Simulation summary

| crystal | space group | functional | result |
|---|---|---|---|
| rhombohedral BeCd<sub>3</sub>STe<sub>3</sub> | R3m | PBEsol | cell volume (hexagonal axes) 685.4 Å³; number of formula units Z 3; volume per atom 28.56 Å³ |
| CsKTe3 | Cmc21 | PET-OMAD-S (machine-learned potential) | cell volume 794.9 Å³; number of atoms in the cell 20 |
| monoclinic Ga<sub>2</sub>Al<sub>5</sub> | C2/m | LDA | cell volume (Z = 2) 225.8 Å³; volume per atom 16.13 Å³ |
| hexagonal Co<sub>2</sub>RuCu | P-6m2 | PBE | cell volume (4 atoms) 48.06 Å³ |
| trigonal GaAlNAs | P3m1 | r²SCAN | cell volume (Z = 1) 64.37 Å³ |
| rhombohedral Sr<sub>4</sub>IrS<sub>6</sub> | R-3c | LAK | cell volume (hexagonal axes) 1622 Å³; number of atoms in the cell 66; volume per atom 24.57 Å³ |
| low-temperature orthorhombic La<sub>2</sub>CuO<sub>4</sub> | - | PBEsol | cell volume 373.7 Å³; number of atoms in the cell 28; volume per atom 13.35 Å³ |
| tetragonal Ta<sub>2</sub>Ge | I4/mmm | HSEsol | cell volume 99.61 Å³; number of atoms in the cell 6 |
| hexagonal TaMn<sub>2</sub> | P6<sub>3</sub>/mmc | r²SCAN+rVV10 | cell volume (12 atoms) 168.1 Å³ |
| monoclinic In<sub>2</sub>Ga<sub>4</sub>AsN<sub>5</sub> | Cm | PBE | cell volume (Z = 2) 357.0 Å³ |
| Sc3HfCu8 | P4/mmm | r²SCAN | cell volume (Z = 1) 178.0 Å³ |
| monoclinic Cu<sub>2</sub>HgSiSTe<sub>2</sub>Se | Cm | r²SCAN | cell volume (16 atoms) 391.5 Å³ |
| trigonal Pb<sub>4</sub>TaNbO<sub>9</sub> | P3c1 | MACE-MPA-0 (machine-learned potential) | cell volume (Z = 2) 509.9 Å³; volume per atom 17.00 Å³ |
| CuCoCr4S8 | F-43m | r²SCAN | cell volume (Z = 4) 958.2 Å³ |
| cubic Pt<sub>6</sub>AuAs | Fm-3m | r²SCAN | cell volume (32 atoms) 502.6 Å³; volume per atom 15.71 Å³ |
| monoclinic Sc<sub>6</sub>Mn<sub>3</sub>Al<sub>2</sub>GaC<sub>3</sub> | C2/m | r²SCAN | cell volume (30 atoms) 456.7 Å³; volume per atom 15.22 Å³ |